Simulation summary

We ran r2SCAN+rVV10 on a film of YbIn(100) on SrWO4(001) and found that its shortest nearest-neighbour distance across the interface is 2.25 Å and its dipole potential step across the interface is 0.15 eV. We ran r2SCAN+rVV10 with HSE06 band edges on a missing copper atom (V_Cu) in InCuGeSe4 (I-4, No. 82) (optimal growth conditions for forming the defect) and found that its energy of formation for net charge 0 with the electron chemical potential at the VBM is 0.82 eV and its energy of formation for net charge -1 with the electron chemical potential at the VBM is 0.89 eV. When LaMgIn (Imma) is calculated with r²SCAN, the In 5p electron count per atom (filled states) is 2.6 and the EF-referenced center of mass of the occupied In 5p partial DOS is -2.03 eV. When 4H-ZnS (P63mc) (+1.2% uniaxial strain along [11-20]) is calculated with HSE, the theoretical energy gap is 3.39 eV. When unstrained ZnS (4H, P63mc) is measured, the band gap is 3.85 eV. We ran r²SCAN on Zn2MgLa8 (C2/m, No. 12) and found that its Vzz(Mg) is 0.52 ×10²¹ V/m², its quadrupole asymmetry parameter for magnesium is 0.39, its size of the Mg NMR quadrupolar coupling CQ is 2.51 MHz, its highest pure quadrupole resonance frequency of magnesium is 0.733 MHz, its Vzz(Zn) is -0.86 ×10²¹ V/m² and its quadrupole asymmetry parameter for zinc is 0.64. When Cr5MgS8 (I-4m2, No. 119) is calculated with r2SCAN shifted to the HSE06 gap, the theoretical excess of the optical onset over the energy gap is 0.47 eV, the energy at which direct absorption first reaches 10 per micrometre is 2.21 eV, the direct absorption coefficient at 589 nm is 7.4 per μm and the ideal solar cell efficiency η (thickness L = 0.5 μm, direct absorption) is 18.9 %. We ran HSE06 + spin-orbit coupling on the interface of GaAsSb (Sb content 37.5%) with AlAsSb (Sb content 18.75%), coherently strained to (001)-oriented AlAs0.8125Sb0.1875 and found that its barrier height for holes going from GaAs0.625Sb0.375 to AlAs0.8125Sb0.1875 is 0.728 eV, its theoretical energy gap of GaAs0.625Sb0.375 is 0.806 eV and its theoretical energy gap of AlAs0.8125Sb0.1875 is 1.649 eV. When WPbF5 (C2/c, No. 15) is calculated with r2SCAN+U shifted to the HSE06 gap, the theoretical excess of the optical onset over the energy gap is 0.68 eV, the energy at which direct absorption first reaches 10 per micrometre is 5.67 eV, the direct absorption coefficient at 589 nm is 0.00 per μm and the ideal solar cell efficiency η (thickness L = 0.5 μm, direct absorption) is 2.9 %. When TlY2RbSe4 (P-6m2, No. 187) is calculated with DFT-LDA (remark: doubtful: it includes the strain energy of another functional's geometry), the formation energy is -1.56 eV per atom. We ran r²SCAN on ZnHf4PN2 (P-6m2, No. 187) and found that its ⟨q_Bader⟩(Hf) is 1.70 e, its ⟨q_Bader⟩(Zn) is -1.14 e, its ⟨q_Bader⟩(P) is -1.64 e and its ⟨q_Bader⟩(N) is -2.01 e. We ran r2SCAN+rVV10 shifted to the HSE06 gap on C9H14CdN3NaO10 (P-1, No. 2) and found that its index of refraction at 589 nm along a principal axis tilted 34° from a is 1.58, its 589 nm refractive index for polarization 46° off the c-axis is 1.66 and its 589 nm refractive index for polarization 45° off the c-axis is 1.72. We ran r²SCAN on Ir8La3Ca (R3m, No. 160) and found that its stiffness matrix element C11 is 269 GPa, its stiffness matrix element C12 is 147 GPa, its stiffness matrix element C13 is 138 GPa, its stiffness matrix element C33 is 276 GPa, its stiffness matrix element C44 is 55.0 GPa and its stiffness matrix element C14 is -11.5 GPa. When MnNa2KBr6 (P1, No. 1) is calculated with r2SCAN+U+rVV10, the site-resolved magnetic moment (Mn) is 4.04 Bohr magnetons. We ran r2SCAN+rVV10 on USc3Rb3Te8 (R-3m, No. 166) and found that its V/N is 36.0 A^3/atom. We ran r2SCAN with HSE06 band edges on a vanadium atom occupying a silicon lattice site in 4H-silicon carbide (on the 2a site, fractional coordinates 0, 0, 0) and found that its 0–0 transition energy for electron capture starting from charge state +1 is 1.66 eV, its reorganization energy for electron capture by the q = +1 defect is 0.35 eV, its mean energy of the phonons coupled to electron capture by a center of charge +1 is 93 meV, its HR factor S, lower limit (e⁻ capture, charge state +1) is 3.8, its classical CC-diagram barrier to nonradiative electron trapping by a defect of charge +1 is 1.22 eV and its vertical emission energy for radiative electron capture by the +1 state is 1.31 eV. We ran r²SCAN on MgFe6Ge6 (P6/mmm) and found that its partial DOS of Fe 3d states at EF per eV and Fe atom is 0.37, its partial DOS of Ge 4s states at EF per eV and Ge atom is 0.025 and its partial DOS of Ge 4p states at EF per eV and Ge atom is 0.11. We ran r²SCAN on IrTiSr (P4/nmm, No. 129) and found that its bulk modulus is 31 GPa. When FeSrTeO6 (C2, No. 5) is calculated with r²SCAN, the calculated density is 4.96 g cm⁻³, the energy relative to the most stable decomposition products is -15 meV/atom and the energy of cohesion is 4.66 eV per atom. When the (01-15) surface of CoNi (R-3m) is calculated with r²SCAN, the work function is 4.92 eV. We ran Boltzmann equation in r2SCAN+rVV10 on GeS2 (P42/nmc) and found that its off-diagonal fraction κOD/κL at 300 K (BTE, r2SCAN) is 0.61 %, its ratio of maximum to minimum directional lattice thermal conductivity at 300 K from the Boltzmann transport equation with the r2SCAN functional is 29.66, its lattice thermal conductivity along the least conductive direction at 300 K (dispersion-corrected r2SCAN) is 1.28 W/m-K, its mode-averaged phonon linewidth normalized by frequency at 300 K in r2SCAN with van der Waals corrections is 0.8 % and its κl,avg (300 K, phonon BTE, r2SCAN) is 25.66 W/m-K. When SnRh2Ca2 (P4/mbm, No. 127) is calculated with r²SCAN, the electronic density of states N(EF) with SO coupling is 0.67 per eV per atom. When KCrP2Se4S3 (C2) is calculated with r2SCAN+rVV10 shifted to the HSE06 gap, the index of refraction at 589 nm almost perpendicular to the ab-plane is 2.51, the index of refraction at 589 nm along a principal axis tilted 3° from a is 2.72 and the refractive index for 589 nm light polarised parallel to the b-axis is 2.73. When FeB-type zirconium monogermanide is calculated with r²SCAN, the interband ε2 at 3 eV is 14 and the interband ε2 at 5 eV is 12. We ran Stillinger-Weber (force field) on Hg4S3Se (Pm) and found that its V/N is 25.8 A^3/atom.